Calculated properties

When CaPdGe (P6<sub>3</sub>/mmc) is calculated with r²SCAN, the unit cell volume (6 atoms) is 125.6 Å³.